Computed values

r2SCAN gives Pt2PdTi5 [P-4m2] (remark: metallic, and in good metals electrons carry most of the heat) a bulk modulus divided by modulus of rigidity of 2.37, a longitudinal sound velocity of 5.33 km s⁻¹, a transverse sound velocity of 2.77 km s⁻¹, an average acoustic velocity of 3.10 km s⁻¹, a TD of 369 K and a κph,min of 0.97 W m⁻¹ K⁻¹.
r2SCAN gives SiP2O7 (silicon pyrophosphate) [P6_3/m] a bulk modulus divided by modulus of rigidity of 1.28, a longitudinal sound velocity of 8.19 km s⁻¹, a transverse sound velocity of 5.07 km s⁻¹, an average acoustic velocity of 5.59 km s⁻¹, a TD of 735 K and a κph,min of 2.0 W m⁻¹ K⁻¹.
r2SCAN gives Ru3La2B5 [C2] (remark: metallic, and in good metals electrons carry most of the heat) a bulk modulus divided by modulus of rigidity of 2.25, a longitudinal sound velocity of 5.87 km s⁻¹, a transverse sound velocity of 3.10 km s⁻¹, an average acoustic velocity of 3.47 km s⁻¹, a TD of 424 K and a κph,min of 1.1 W m⁻¹ K⁻¹.
r2SCAN+U gives GaFe2Sr3O9 [P-3m1] (remark: metallic, and in good metals electrons carry most of the heat) a bulk modulus divided by modulus of rigidity of 1.64, a longitudinal sound velocity of 6.97 km s⁻¹, a transverse sound velocity of 4.04 km s⁻¹, an average acoustic velocity of 4.49 km s⁻¹, a TD of 594 K and a κph,min of 1.7 W m⁻¹ K⁻¹.
r2SCAN predicts that GaNi6Fe [P4/mmm] (remark: metallic, and in good metals electrons carry most of the heat) has a bulk modulus divided by modulus of rigidity of 2.07, a longitudinal sound velocity of 6.13 km s⁻¹, a transverse sound velocity of 3.32 km s⁻¹, an average acoustic velocity of 3.71 km s⁻¹, a TD of 497 K and a κph,min of 1.4 W m⁻¹ K⁻¹.
r2SCAN+U predicts that WScSr2O6 [P-1] has a bulk modulus divided by modulus of rigidity of 2.98, a longitudinal sound velocity of 6.08 km s⁻¹, a transverse sound velocity of 2.93 km s⁻¹, an average acoustic velocity of 3.29 km s⁻¹, a TD of 417 K and a κph,min of 1.2 W m⁻¹ K⁻¹.
r2SCAN predicts that ordered Ba0.25Ca0.75F2 [Pm-3m] has a bulk modulus divided by modulus of rigidity of 2.28, a longitudinal sound velocity of 5.77 km s⁻¹, a transverse sound velocity of 3.04 km s⁻¹, an average acoustic velocity of 3.40 km s⁻¹, a TD of 410 K and a κph,min of 1.1 W m⁻¹ K⁻¹.
r2SCAN predicts that AgCu7 [C2/m] (remark: metallic, and in good metals electrons carry most of the heat) has a bulk modulus divided by modulus of rigidity of 3.38, a longitudinal sound velocity of 4.74 km s⁻¹, a transverse sound velocity of 2.19 km s⁻¹, an average acoustic velocity of 2.46 km s⁻¹, a TD of 318 K and a κph,min of 0.96 W m⁻¹ K⁻¹.
r2SCAN gives Ta8Au [I4/mmm] (remark: metallic, and in good metals electrons carry most of the heat) a bulk modulus divided by modulus of rigidity of 2.72, a longitudinal sound velocity of 4.28 km s⁻¹, a transverse sound velocity of 2.13 km s⁻¹, an average acoustic velocity of 2.39 km s⁻¹, a TD of 272 K and a κph,min of 0.69 W m⁻¹ K⁻¹.
r2SCAN gives ZrIrSn [F-43m] (remark: metallic, and in good metals electrons carry most of the heat) a bulk modulus divided by modulus of rigidity of 3.44, a longitudinal sound velocity of 4.50 km s⁻¹, a transverse sound velocity of 2.06 km s⁻¹, an average acoustic velocity of 2.32 km s⁻¹, a TD of 249 K and a κph,min of 0.62 W m⁻¹ K⁻¹.
r2SCAN predicts that Zr3Ru4Sn [R-3m] has a bulk modulus divided by modulus of rigidity of 1.95, a longitudinal sound velocity of 5.89 km s⁻¹, a transverse sound velocity of 3.25 km s⁻¹, an average acoustic velocity of 3.62 km s⁻¹, a TD of 419 K and a κph,min of 1.0 W m⁻¹ K⁻¹.
r2SCAN+rVV10 gives Ba2Ir2SnSi [P4mm] (remark: metallic, and in good metals electrons carry most of the heat) a bulk modulus divided by modulus of rigidity of 1.47, a longitudinal sound velocity of 2.86 km s⁻¹, a transverse sound velocity of 1.71 km s⁻¹, an average acoustic velocity of 1.89 km s⁻¹, a TD of 182 K and a κph,min of 0.37 W m⁻¹ K⁻¹.
r2SCAN+U predicts that Mn4CoO8 [C2/m] has a bulk modulus divided by modulus of rigidity of 1.83, a longitudinal sound velocity of 6.42 km s⁻¹, a transverse sound velocity of 3.61 km s⁻¹, an average acoustic velocity of 4.01 km s⁻¹, a TD of 533 K and a κph,min of 1.5 W m⁻¹ K⁻¹.
r2SCAN predicts that Ga3Dy5 [I4/mcm] (remark: metallic, and in good metals electrons carry most of the heat) has a bulk modulus divided by modulus of rigidity of 1.72, a longitudinal sound velocity of 3.63 km s⁻¹, a transverse sound velocity of 2.08 km s⁻¹, an average acoustic velocity of 2.31 km s⁻¹, a TD of 234 K and a κph,min of 0.50 W m⁻¹ K⁻¹.
r2SCAN+rVV10 predicts that Bi2SnZn [I-42d] (remark: metallic, and in good metals electrons carry most of the heat) has a bulk modulus divided by modulus of rigidity of 2.20, a longitudinal sound velocity of 3.04 km s⁻¹, a transverse sound velocity of 1.62 km s⁻¹, an average acoustic velocity of 1.81 km s⁻¹, a TD of 166 K and a κph,min of 0.33 W m⁻¹ K⁻¹.
r2SCAN predicts that Al2MnSe2S2 [C2] has a bulk modulus divided by modulus of rigidity of 1.86, a longitudinal sound velocity of 4.67 km s⁻¹, a transverse sound velocity of 2.61 km s⁻¹, an average acoustic velocity of 2.91 km s⁻¹, a TD of 302 K and a κph,min of 0.67 W m⁻¹ K⁻¹.
r2SCAN gives Ba3V4O13 [C2/c] a bulk modulus divided by modulus of rigidity of 2.95, a longitudinal sound velocity of 4.04 km s⁻¹, a transverse sound velocity of 1.95 km s⁻¹, an average acoustic velocity of 2.19 km s⁻¹, a TD of 255 K and a κph,min of 0.67 W m⁻¹ K⁻¹.
r2SCAN gives Ti2Zn2C [R-3m] (remark: metallic, and in good metals electrons carry most of the heat) a bulk modulus divided by modulus of rigidity of 3.07, a longitudinal sound velocity of 5.37 km s⁻¹, a transverse sound velocity of 2.56 km s⁻¹, an average acoustic velocity of 2.88 km s⁻¹, a TD of 356 K and a κph,min of 1.0 W m⁻¹ K⁻¹.
r2SCAN predicts that NbGaAl2 [I-4m2] (remark: metallic, and in good metals electrons carry most of the heat) has a bulk modulus divided by modulus of rigidity of 1.24, a longitudinal sound velocity of 7.02 km s⁻¹, a transverse sound velocity of 4.38 km s⁻¹, an average acoustic velocity of 4.82 km s⁻¹, a TD of 575 K and a κph,min of 1.4 W m⁻¹ K⁻¹.
r2SCAN gives InY3O [I4/mmm] (remark: metallic, and in good metals electrons carry most of the heat) a bulk modulus divided by modulus of rigidity of 2.24, a longitudinal sound velocity of 4.53 km s⁻¹, a transverse sound velocity of 2.40 km s⁻¹, an average acoustic velocity of 2.68 km s⁻¹, a TD of 279 K and a κph,min of 0.64 W m⁻¹ K⁻¹.
r2SCAN predicts that Rh4Ge3As [Pm] (remark: metallic, and in good metals electrons carry most of the heat) has a bulk modulus divided by modulus of rigidity of 2.22, a longitudinal sound velocity of 5.44 km s⁻¹, a transverse sound velocity of 2.89 km s⁻¹, an average acoustic velocity of 3.23 km s⁻¹, a TD of 388 K and a κph,min of 1.0 W m⁻¹ K⁻¹.
r2SCAN gives Si2BP [I-42d] a bulk modulus divided by modulus of rigidity of 1.19, a longitudinal sound velocity of 9.98 km s⁻¹, a transverse sound velocity of 6.28 km s⁻¹, an average acoustic velocity of 6.92 km s⁻¹, a TD of 831 K and a κph,min of 2.0 W m⁻¹ K⁻¹.
r2SCAN+rVV10 predicts that AgAu3S2 [R-3m] has a bulk modulus divided by modulus of rigidity of 6.67, a longitudinal sound velocity of 2.46 km s⁻¹, a transverse sound velocity of 0.87 km s⁻¹, an average acoustic velocity of 0.99 km s⁻¹, a TD of 104 K and a κph,min of 0.29 W m⁻¹ K⁻¹.
r2SCAN predicts that cubic calcium metasilicate perovskite [Pm-3m] has a bulk modulus divided by modulus of rigidity of 1.43, a longitudinal sound velocity of 10.6 km s⁻¹, a transverse sound velocity of 6.35 km s⁻¹, an average acoustic velocity of 7.02 km s⁻¹, a TD of 1002 K and a κph,min of 3.0 W m⁻¹ K⁻¹. Experimentally, CaSiO3 (wollastonite, P-1) has a longitudinal speed of sound of 7.48 km/s, a transverse speed of sound of 4.26 km/s and a Debye temperature of 594 K (from elastic constants).